First-principles data

When a 2D sheet of NbSe<sub>5</sub> [No. 63] (1 layer) is calculated with rVV10, the cleaving energy is 0.35 J m⁻². We ran HSE06+D3 on a sheet of ZrTeS4 [C2/m] (3 layers) and found that its cleaving energy is 0.23 J m⁻². When a sheet of Ga3SeS2 [Cm] (1 layer) is calculated with rVV10, the cleaving energy is 0.32 J m⁻². When a 2D sheet of ZrS<sub>2</sub> [No. 166] (4 layers) is calculated with LDA, the cleaving energy is 0.17 J m⁻². When a 2D sheet of LiZnCl<sub>3</sub> [No. 12] (2 layers) is calculated with r²SCAN+D3(BJ), the cleaving energy is 0.22 J m⁻². We ran rVV10 on a 2D form of HfTaS2Se2 [Cm] (2L) and found that its cleaving energy is 0.45 J m⁻². When a 2D sheet of TiMo<sub>2</sub>S<sub>6</sub> [No. 8] (2 layers) is calculated with r²SCAN+rVV10, the cleaving energy is 0.40 J m⁻². We ran r²SCAN+D3(BJ) on a 2D sheet of BiSeBr [No. 156] (4 layers) and found that its cleaving energy is 0.28 J m⁻². We ran LDA on a 2D sheet of SiTe [No. 166] (1 layer) and found that its cleaving energy is 0.20 J m⁻². We ran HSE06+D3 on a 2D sheet of ordered GaSe<sub>0.5</sub>S<sub>0.5</sub> [No. 31] (1 layer) and found that its cleaving energy is 0.19 J m⁻². When a 2D sheet of InGaSeTe [No. 186] (1 layer) is calculated with PET-MAD-S 1.6+D3(BJ) (machine-learned potential), the cleaving energy is 0.29 J m⁻². When a 2D sheet of ScBr<sub>2</sub>I [No. 12] (2 layers) is calculated with r²SCAN+D3(BJ), the cleaving energy is 0.20 J m⁻². When a sheet of GeSb2Se4 [R3m] (1 layer) is calculated with rev-vdW-DF2, the cleaving energy is 0.39 J m⁻². We ran rev-vdW-DF2 on a 2D sheet of OsOF<sub>3</sub> [No. 63] (1 layer) and found that its cleaving energy is 0.43 J m⁻². When a 2D sheet of InSiS<sub>3</sub> [No. 12] (2 layers) is calculated with r²SCAN+D3(BJ), the cleaving energy is 0.29 J m⁻². We ran rev-vdW-DF2 on a 2D sheet of 1T-PtSe<sub>2</sub> [No. 164] (4 layers) (remark: doubtful) and found that its cleaving energy is 0.46 J m⁻². We ran rVV10 on a 2D sheet of CaSn<sub>2</sub>Br<sub>6</sub> [No. 12] (3 layers) and found that its cleaving energy is 0.24 J m⁻². When a 2D sheet of Ge<sub>8</sub>S<sub>3</sub>Se<sub>3</sub>Te<sub>2</sub> [No. 8] (1 layer) is calculated with r²SCAN+rVV10, the cleaving energy is 0.44 J m⁻². We ran HSE06+D3 on a sheet of WMoSe2Te2 [C2/m] (1 layer) and found that its cleaving energy is 0.36 J m⁻². When a sheet of CrPd2O6 [C2/m] (2 layers) is calculated with r²SCAN+rVV10, the cleaving energy is 0.42 J m⁻². We ran r²SCAN+D3(BJ) on a 2D sheet of BiSb<sub>3</sub>Se<sub>4</sub>Te<sub>2</sub> [No. 8] (1 layer) and found that its cleaving energy is 0.31 J m⁻². When a sheet of Sn2PtSe6 [R-3] (2 layers) is calculated with vdW-DF3-opt2, the cleaving energy is 0.32 J m⁻². We ran vdW-DF2 on a 2D sheet of NbS<sub>2</sub> [No. 160] (1 layer) and found that its cleaving energy is 0.38 J m⁻². When a 2D sheet of ordered HfS<sub>1.75</sub>Se<sub>0.25</sub> [No. 8] (2 layers) is calculated with rVV10, the cleaving energy is 0.39 J m⁻². We ran MACE-MPA-0+D3(BJ) (machine-learned potential) on a 2D sheet of HoSI [No. 59] (1 layer) and found that its cleaving energy is 0.19 J m⁻². We ran rVV10 on a 2D sheet of TiP<sub>2</sub>S<sub>6</sub> [No. 146] (1 layer) and found that its cleaving energy is 0.31 J m⁻². When a 2D sheet of ordered HfS<sub>1.5</sub>Se<sub>0.5</sub> [No. 11] (1 layer) is calculated with rVV10, the cleaving energy is 0.36 J m⁻². When a 2D sheet of ordered GaSe<sub>0.75</sub>S<sub>0.25</sub> [No. 8] (2 layers) is calculated with r²SCAN+D3(BJ), the cleaving energy is 0.27 J m⁻². We ran LDA on a sheet of PbCN2 [Pnma] (1 layer) and found that its cleaving energy is 0.50 J m⁻². We ran vdW-DF2 on a 2D sheet of MgMn<sub>2</sub>Cl<sub>6</sub> [No. 12] (2 layers) (remark: not the ground state) and found that its cleaving energy is 0.21 J m⁻². We ran LDA on a sheet of LiSnBr3 [Cmc21] (1 layer) and found that its cleaving energy is 0.17 J m⁻². We ran r²SCAN+D3(BJ) on a 2D sheet of Ta<sub>7</sub>Se<sub>12</sub> [No. 12] (2 layers) and found that its cleaving energy is 0.51 J m⁻².